With r²SCAN+U+rVV10, we obtain for KPbTiCl6 in Cc a b-axis electron effective mass of 11 mₑ, an effective mass of electrons along the crystallographic a axis of 17 mₑ and a me* along c of 37 mₑ.
With r2SCAN, we obtain for NaYGe2O6 in C2/c an electron effective mass me* at 8° from c of 0.39 mₑ, an electron eff. mass (8° off the (100) normal) of 0.47 mₑ and a b-axis electron effective mass of 0.53 mₑ.
With r2SCAN, we obtain for BaCa2V2O8 in R-3m an electron eff. mass (ab plane) of 3.0 mₑ and a me* along c of 2.9 mₑ.
Calculations on PrCaKCl6 in #163 with r²SCAN+rVV10 yield an electron eff. mass (ab plane) of 3.1 mₑ and a me* along c of 8.5 mₑ.
With r²SCAN+rVV10, we obtain for Li3Cs2I5 in #12 a b-axis electron effective mass of 0.35 mₑ, an electron mass 2° off the a-axis of 0.44 mₑ and a me* at 2° from the ab-plane normal of 0.62 mₑ.
With r²SCAN+rVV10, we obtain for Np2KRb3Se6 in #12 a b-axis electron effective mass of 6.5 mₑ.
Calculations on BiSr2LiS4 in #74 with r2SCAN yield an effective mass of electrons along the crystallographic a axis of 0.20 mₑ, a b-axis electron effective mass of 0.57 mₑ and a me* along c of 1.8 mₑ.
Calculations on ZnBa2P2 in #72 with r²SCAN+rVV10 yield a me* along c of 0.27 mₑ, a b-axis electron effective mass of 0.74 mₑ and an effective mass of electrons along the crystallographic a axis of 0.91 mₑ.
With r2SCAN, we obtain for MnCa2P2 in #72 a me* along c of 0.47 mₑ, a b-axis electron effective mass of 0.59 mₑ and an effective mass of electrons along the crystallographic a axis of 1.6 mₑ.
With r2SCAN, we obtain for Li3TbBi2S6 in C2/m an electron mass 3° off the a-axis of 0.35 mₑ, a b-axis electron effective mass of 0.39 mₑ and a me* at 3° from the ab-plane normal of 4.7 mₑ.
Calculations on C18H17ClN2O2 in P-1 with r²SCAN+rVV10 yield an effective mass of electrons at an angle of 18° to [011] of 4.7 mₑ, an effective mass of electrons at an angle of 10° to [101] of 25 mₑ and an effective mass of electrons at an angle of 26° to [110] of 37 mₑ.
With r2SCAN, we obtain for CrBeLa3S7 in #173 an electron eff. mass (ab plane) of 11 mₑ and a me* along c of 2.2 mₑ.
Calculations on RbLiCdCl4 in P21/m with r²SCAN+rVV10 yield a b-axis electron effective mass of 0.48 mₑ, an effective mass of electrons at an angle of 11° to [101] of 0.55 mₑ and an effective mass of electrons at an angle of 5° to [10−1] of 0.59 mₑ.
With r²SCAN+rVV10, we obtain for AgNH3Br in #11 an effective mass of electrons at an angle of 4° to [10−1] of 0.26 mₑ, an effective mass of electrons at an angle of 23° to [101] of 0.46 mₑ and a b-axis electron effective mass of 0.66 mₑ.
Calculations on cesium monoantimonide in #19 with r²SCAN+rVV10 yield an effective mass of electrons along the crystallographic a axis of 0.27 mₑ, a me* along c of 0.65 mₑ and a b-axis electron effective mass of 1.1 mₑ.
Calculations on Pd2CoCs2Se4 in #69 with r²SCAN+rVV10 yield an effective mass of electrons along the crystallographic a axis of 0.55 mₑ, a b-axis electron effective mass of 2.1 mₑ and a me* along c of 3.5 mₑ.